r2SCAN run on tetragonal Al2Pd3Ti (P4/mmm) finished: titanium 3d density of states at the Fermi energy per eV per titanium atom = 1.34, palladium 4d density of states at the Fermi energy per eV per palladium atom = 0.28, aluminum 3p density of states at the Fermi energy per eV per aluminum atom = 0.30
LDA run on rhombohedral AuNSr2 (R3m) finished: effective mass of electrons = 0.16 m_0
r2SCAN run on tetragonal Al2Ga3Sc (P4/mmm) finished: crystallographic density Dx = 5.08 g/cm^3, energy above the convex hull of competing phases = 75 meV atom⁻¹, cohesive energy = 3.55 eV atom⁻¹, electronic density of states at the Fermi level N(EF) = 0.41 per eV per atom
r2SCAN run on SbAs (P2/m) finished: crystallographic density Dx = 5.85 g/cm^3, energy above the convex hull of competing phases = 16 meV atom⁻¹, cohesive energy = 2.69 eV atom⁻¹, electronic density of states at the Fermi level N(EF) = 0.11 per eV per atom; vs measured: SbAs (hexagonal, R-3m): density = 6 g/cm³ (298 K)
r2SCAN run on Mn3Sn2 (Pnma), (001) surface, ending in Sn over Mn finished: directionally averaged tensile surface stress = 0.4 N/m
r²SCAN+rVV10 run on Tl3Ge2Br7 (I4/mmm) finished: ΔE_hull = 53 meV atom⁻¹, cohesive energy = 2.86 eV atom⁻¹, crystallographic density Dx = 5.57 g/cm^3, formation energy with SOC = -0.682 eV atom⁻¹
r²SCAN+rVV10 run on trigonal Cs3H6KTl2 (P-3m1) finished: calculated band-gap energy = 1.78 eV
SevenNet-l3i5+D3(BJ) (machine-learned potential) run on orthorhombic CdO6V2 (Amm2) finished: G_VRH = 8.42 GPa, isotropic Young's modulus in the Voigt–Reuss–Hill (VRH) scheme = 23.85 GPa, Voigt-Reuss-Hill Poisson ratio ν_VRH = 0.416, longitudinal wave velocity of the polycrystalline aggregate = 4.221 km s⁻¹, vt (polycrystal) = 1.603 km s⁻¹, Debye characteristic temperature from elastic data = 208.7 K
r²SCAN+rVV10 run on a-SiO2-La2O3-TiO2 (25 mol% La2O3 and 7.5 mol% TiO2, balance SiO2) (remark: a learned potential made the glass) finished: average Born effective charge of La = 4.06 e, average Born effective charge of O = -2.01 e, average Born effective charge of Si = 3.26 e, average Born effective charge of Ti = 3.98 e
r2SCAN run on D03 Ta3W (Fm-3m) finished: phonon energy at which the cumulative resistivity at 77 K reaches 50% of its total = 15 meV
r²SCAN shifted to the HSE06 gap run on monoclinic NiP2 (C2/c) finished: refractive index nearly perpendicular to (100) at a wavelength of 589 nm = 4.02, n at 589 nm along the indicatrix axis 9° from the crystallographic c axis = 4.55, real part of the refractive index for E ∥ b at 589 nm = 4.74
r2SCAN run on rhombohedral Ba4Ir3O12Ti (R-3m) finished: cell volume per atom = 13.6 A^3/atom
r2SCAN run on orthorhombic Na2PtS2 (Cmc21) finished: powder SHG coefficient = 14.5 pm/V, max. d_SHG (all polarizations parallel) = 25.6 pm/V, Miller δ = 0.141 pm/V
HSE06 + SOC run on rhombohedral Nb2O8Sr3 (R-3m), electron carriers finished: maximum PF/τ at 600 K with a Seebeck coefficient of at least 100 μV/K in magnitude = 8.0 ×10¹⁰ W/(m K² s)
r2SCAN run on orthorhombic Ga2NiY (Cmcm) finished: temperature coefficient of resistivity at 300 K = 0.36 % per K, ρ(77 K) = 3.9 μΩ cm, 8 nm wire resistivity at 300 K along the best of three axes = 25 μΩ cm, current-weighted MFP at 300 K = 8.3 nm, Drude relaxation time at 300 K = 13 fs, electronic contribution to the thermal conductivity at 300 K (Wiedemann–Franz law) = 32 W m⁻¹ K⁻¹
PBEsol+U run on Zn2STe (R3m) finished: cell volume per atom = 22.7 A^3/atom